Simulation summary

With MACE-MPA-0 (machine-learned potential), we obtain for theta-aluminium oxide a cell volume (20 atoms) of 193.1 Å³.
With r2SCAN+rVV10, we obtain for Ta7BiP (tantalum bismuth phosphide) in Pmmm, orthorhombic a unit cell volume of 1269 Å³ and a number of atoms in the cell of 72.
With DFT-r2SCAN, we obtain for Ca5NbN5 (calcium niobium nitride) in Cm, monoclinic a unit cell volume (Z = 4) of 717.6 Å³ and a volume per atom of 16.31 Å³.
Calculations on Ba2TiRuO6 (barium titanium ruthenium oxide) in P4/mmm, tetragonal with rVV10 yield a unit cell volume (Z = 1) of 131.6 Å³.
With DFT-PBEsol, we obtain for MgMnIn4Se8 in R3m a cell volume (hexagonal axes) of 1063 Å³ and a number of atoms in the cell of 42.
With PBE0, we obtain for Hg5ZnSTe5 in P3m1 a unit cell volume (Z = 1) of 390.8 Å³.
Calculations on Sr2TiSnO6 (strontium titanium tin oxide) in P4/mmm, tetragonal with CHGNet 0.3.0 (machine-learned potential) yield a volume of the unit cell (10 atoms) of 131.2 Å³.
Calculations on half-Heusler ScNiSb in F-43m with DFT-r2SCAN yield a cell volume (12 atoms) of 224.5 Å³ and a volume per atom of 18.71 Å³.
With BLYP, we obtain for Na2CdSn intermetallic in P63/mmc, hexagonal a volume of the conventional unit cell of 238.0 Å³, a number of atoms in the cell of 8 and a volume per atom of 29.75 Å³.
With DFT-PBEsol, we obtain for EuNi intermetallic in Cmcm, orthorhombic a volume of the unit cell (8 atoms) of 166.9 Å³ and a volume per atom of 20.86 Å³.
Calculations on TiSiTe in P4/nmm, tetragonal with rev-vdW-DF2 yield a cell volume V (6 atoms) of 118.5 Å³.
With DFT-r2SCAN, we obtain for BaMg4Ge3 (barium magnesium germanide) in P4/mmm, tetragonal a cell volume V of 187.4 Å³ and a number of formula units Z of 1.
Calculations on MnNi8 intermetallic in I4/mmm, tetragonal with DFT-r2SCAN yield a cell volume V of 194.4 Å³ and a number of formula units Z of 2.
Calculations on GaTaF6 (gallium tantalum fluoride) in R-3, rhombohedral with DFT-r2SCAN yield a unit cell volume (hexagonal axes) of 361.7 Å³ and a number of atoms in the cell of 24.
Calculations on Ti3NbO8 (titanium niobium oxide) in Immm, orthorhombic with SevenNet-l3i5 (machine-learned potential) yield a unit cell volume of 267.1 Å³ and a number of formula units Z of 2.
With vdW-DF2, we obtain for CsCl-type ScRu a unit cell volume (2 atoms) of 35.14 Å³ and a volume per atom of 17.57 Å³.